According to DFT (LDA), orthorhombic ReOsB4 (rhenium osmium boride) (Pmma, No. 51) has a depth of absorption at 30.4 nm by TDDFT of 32.5 nm, a depth of absorption at 58.4 nm by TDDFT of 5.4 nm, a reflectance at 30.4 nm by TDDFT of 1.23 % and a reflectance at 58.4 nm by TDDFT of 40.9 %. According to DFT (LDA), RbEuS2 (R-3m) has a depth of absorption at 30.4 nm by TDDFT of 38.7 nm, a depth of absorption at 58.4 nm by TDDFT of 14.3 nm, a reflectance at 30.4 nm by TDDFT of 0.57 %, a reflectance at 58.4 nm by TDDFT of 3.5 % and a depth of absorption at 30.4 nm over that at 58.4 nm of 2.7. At the DFT (LDA) level, monoclinic ReB2C (C2/m, No. 12) shows a depth of absorption at 30.4 nm by TDDFT of 37.4 nm, a depth of absorption at 58.4 nm by TDDFT of 6.0 nm, a reflectance at 30.4 nm by TDDFT of 0.70 % and a reflectance at 58.4 nm by TDDFT of 26.8 %. According to DFT-r2SCAN, Cr2(CN2)3 (R-3c) has a depth of absorption at 30.4 nm by TDDFT of 19.2 nm, a depth of absorption at 58.4 nm by TDDFT of 7.2 nm, a reflectance at 30.4 nm by TDDFT of 1.01 % and a reflectance at 58.4 nm by TDDFT of 11.9 %. At the DFT-r2SCAN level, B20 rhodium silicide shows a depth of absorption at 30.4 nm by TDDFT of 16.5 nm, a depth of absorption at 58.4 nm by TDDFT of 8.0 nm, a reflectance at 30.4 nm by TDDFT of 1.2 % and a reflectance at 58.4 nm by TDDFT of 26.1 %. According to DFT-r2SCAN, tetragonal LiAgGa2S4 (lithium silver gallium sulfide) (I-4, No. 82) has a depth of absorption at 30.4 nm by TDDFT of 53.9 nm, a depth of absorption at 58.4 nm by TDDFT of 19.1 nm, a reflectance at 30.4 nm by TDDFT of 0.17 %, a reflectance at 58.4 nm by TDDFT of 5.3 % and a depth of absorption at 30.4 nm over that at 58.4 nm of 2.8. At the DFT (LDA) level, Cs2BeMnCl6 (Fm-3m) shows a depth of absorption at 30.4 nm by TDDFT of 115.0 nm, a depth of absorption at 58.4 nm by TDDFT of 8.2 nm, a reflectance at 30.4 nm by TDDFT of 0.50 %, a reflectance at 58.4 nm by TDDFT of 17.2 % and a depth of absorption at 30.4 nm over that at 58.4 nm of 14.0. At the DFT (LDA) level, cubic Ru2HfGa intermetallic (Fm-3m, No. 225) shows a depth of absorption at 30.4 nm by TDDFT of 13.1 nm, a depth of absorption at 58.4 nm by TDDFT of 8.3 nm, a reflectance at 30.4 nm by TDDFT of 1.26 % and a reflectance at 58.4 nm by TDDFT of 19.9 %. According to DFT (LDA), hexagonal Tc3B4C (P63/mmc, No. 194) has a depth of absorption at 30.4 nm by TDDFT of 20.8 nm, a depth of absorption at 58.4 nm by TDDFT of 5.3 nm, a reflectance at 30.4 nm by TDDFT of 0.57 % and a reflectance at 58.4 nm by TDDFT of 38.0 %. According to DFT (LDA), cubic Cs2CrCl6 (cesium chromium chloride) (Fm-3m, No. 225) has a depth of absorption at 30.4 nm by TDDFT of 151.3 nm, a depth of absorption at 58.4 nm by TDDFT of 9.3 nm, a reflectance at 30.4 nm by TDDFT of 0.39 %, a reflectance at 58.4 nm by TDDFT of 12.9 % and a depth of absorption at 30.4 nm over that at 58.4 nm of 16.2. According to DFT (LDA), triclinic Al3BS6 (P1, No. 1) has a depth of absorption at 30.4 nm by TDDFT of 289.6 nm, a depth of absorption at 58.4 nm by TDDFT of 20.5 nm, a reflectance at 30.4 nm by TDDFT of 0.25 %, a reflectance at 58.4 nm by TDDFT of 9.2 % and a depth of absorption at 30.4 nm over that at 58.4 nm of 14.1. According to DFT (LDA), tetragonal Li2MgSiS4 (I-42m, No. 121) has a depth of absorption at 30.4 nm by TDDFT of 430.9 nm, a depth of absorption at 58.4 nm by TDDFT of 25.6 nm, a reflectance at 30.4 nm by TDDFT of 0.13 %, a reflectance at 58.4 nm by TDDFT of 5.8 % and a depth of absorption at 30.4 nm over that at 58.4 nm of 16.8. According to DFT (LDA), rhombohedral KPCl6 (R-3, No. 148) has a depth of absorption at 30.4 nm by TDDFT of 126.4 nm, a depth of absorption at 58.4 nm by TDDFT of 9.7 nm, a reflectance at 30.4 nm by TDDFT of 0.53 %, a reflectance at 58.4 nm by TDDFT of 9.1 % and a depth of absorption at 30.4 nm over that at 58.4 nm of 13.1. At the DFT (LDA) level, cubic perovskite cesium magnesium chloride (Pm-3m, No. 221) shows a depth of absorption at 30.4 nm by TDDFT of 165.0 nm, a depth of absorption at 58.4 nm by TDDFT of 10.1 nm, a reflectance at 30.4 nm by TDDFT of 0.38 %, a reflectance at 58.4 nm by TDDFT of 13.6 % and a depth of absorption at 30.4 nm over that at 58.4 nm of 16.4. According to DFT-r2SCAN, cubic Ti2Rh6B (titanium rhodium boride) (Fm-3m, No. 225) has a depth of absorption at 30.4 nm by TDDFT of 8.7 nm, a depth of absorption at 58.4 nm by TDDFT of 5.2 nm, a reflectance at 30.4 nm by TDDFT of 2.14 % and a reflectance at 58.4 nm by TDDFT of 23.0 %.